Crystal, Symmetry, Functional, Remark, Result
Ti3O4, I4/mmm, r2SCAN, -, total spin moment per formula unit 0.00 μB
NiCoFe₂, R3m, r2SCAN, another spin order may be lower, magnetic moment 8.09 μB/formula unit
Ag₄EuSb₂, R3̄m, r2SCAN, -, total magnetic moment 6.97 μB/formula unit
CoAu, R-3m, PBEsol, another spin order may be lower, magnetic moment 1.76 μB per formula unit
PtSn2Se2, Pca21, r²SCAN+rVV10, -, net magnetic moment per f.u. 0.00 μ_B
CsInBr3, P-3m1, r²SCAN+rVV10, -, magnetic moment per formula unit 0.00 μB
La3Tl5, Cmcm, r²SCAN+rVV10, -, magnetic moment 0.00 μB per formula unit
Ac2Si2S7, P-1, HSE06, -, net magnetic moment 0.00 μB per formula unit
MoNb₅, C2/m, r2SCAN, -, total magnetic moment per formula unit 0.00 μB
cupric tungstate (CuWO₄), P2₁/c, r²SCAN+U, the magnetic order is undecided, total spin moment 1.00 μB per formula unit
GaGeSe, R-3m, r²SCAN+rVV10, -, magnetic moment per formula unit 0.00 μB
AlCu, Pm3̄m, r2SCAN, -, net moment per formula unit 0.00 μB
MnCaAsH, P4/nmm, PBEsol, other calculations of this phase find no net moment, total magnetic moment 1.65 μB/formula unit
CuScGe, P6̄m2, r2SCAN, -, net magnetic moment per f.u. 0.00 μ_B
tetragonal cerium dicarbide, -, vdW-DF2, in its own antiferromagnetic order, total magnetic moment 0.00 μB/formula unit
Cs₃YAs₂O₇, P3m1, r2SCAN, -, net magnetic moment 0.00 μB/formula unit
KSrCu, P-3m1, PBEsol, -, total spin moment 0.00 μB/formula unit
ZnNi₈, I4/mmm, r2SCAN, -, total spin moment 4.71 μB per formula unit
GaMgPr, P6̄2m, PBEsol, 4f moments left out, magnetic moment 0.00 μB/formula unit
Mn₅Zr₅Si₅H₃, Pmmn, r2SCAN, -, net magnetic moment per f.u. 0.00 μ_B
HfVMoGa4, I-4m2, r2SCAN, the magnetic order is undecided, total spin moment per formula unit 0.00 μB
BiSc2F3, Amm2, r²SCAN+rVV10, -, magnetic moment per formula unit 0.00 μB
TlIn3S5, C2/m, r²SCAN+rVV10, -, total magnetic moment per formula unit 0.00 μB
CoTa, R3̄m, LDA, -, total spin moment per formula unit 0.63 μB